Computed values

Calculations on UBa₂N₃ (space group Cmme) with r²SCAN yield a highest spin moment in any atom-centred sphere of 0.31 μB.
Calculations on Cu₃LiK₄F₁₂ (space group Im-3m) with r²SCAN yield a highest spin moment in any atom-centred sphere of 1.03 μB.
With r²SCAN, we obtain for Sn₂RhCe (space group Cmcm) a highest spin moment in any atom-centred sphere of 1.06 μB and an E(best non-AM order) − E(best AM order) of -7.1 meV per magnetic atom.
Calculations on Ni₂CrB₄ (space group Immm) with r²SCAN yield a highest spin moment in any atom-centred sphere of 1.76 μB.